Q: What does r2SCAN with spin–orbit coupling give for FeRuPtAl in F-43m?
A: The spin part of the magnetisation is 0.97 T.

Task: estimate the HSE06 result for RbPbAuS<sub>2</sub> in Cmme, orthorhombic.
Answer: calculated E<sub>g</sub>^dir 1.30 eV, calculated E<sub>g</sub> (with SOC) 0.66 eV and calculated SOC-corrected minimum direct gap 0.99 eV

Q: What does r2SCAN give for Ta<sub>5</sub>W<sub>4</sub>Al in P4/mmm, tetragonal?
A: The bulk modulus B is 233 GPa.

Q: What does r2SCAN give for BaAgO<sub>2</sub> in Cmmm, orthorhombic?
A: The bulk modulus B is 96 GPa.

Q: What does r2SCAN give for Sr<sub>3</sub>CaMg<sub>2</sub> in P4/mmm, tetragonal?
A: The resistivity × MFP, worst axis is 20.6 ×10⁻¹⁶ Ω m².

Q: What does PET-MAD-S 1.6 (machine-learned potential) give for Sr3AsBr3 in Pm-3m (remark: without LO-TO splitting)?
A: The maximum zone-center phonon frequency (no LO-TO splitting) is 151 cm⁻¹.

Task: estimate the r2SCAN result for largely disordered Be<sub>3</sub>Ni/a-ZrO<sub>2</sub>, interfacial oxygen 4.5 nm⁻² (remark: a learned potential made the glass; this method failed its lab check).
Answer: effective work function 3.627 eV

Task: estimate the PET-MAD-S 1.6 (machine-learned potential) result for NaIn<sub>2</sub>BiI<sub>6</sub> in R3, rhombohedral.
Answer: formation energy from the elements -0.83 eV per atom